## PtGaAl4 (I41/amd)
DFT (r2SCAN) results
interband ε_2 averaged over 800–2500 nm: 13

## MgNbNi2Sn2 (R3m)
DFT (r2SCAN) results
absolute value of the nuclear quadrupole coupling constant of niobium: 19.1 MHz
highest nuclear quadrupole resonance frequency of niobium: 3.18 MHz

## SrAl2(P2O7)2 (P-1)
r2SCAN+SOC results
r2SCAN band gap with spin-orbit coupling: 6.12 eV

## RbTlAgBr6 (C2)
r2SCAN+rVV10 results
ΔE to next VB (same spin): 0.35 eV